DFT results

formula	space group	theory	remark	net moment per formula unit [μB]
MnRhPtAl	F-43m	r²SCAN+rVV10	another spin order may be lower	4.93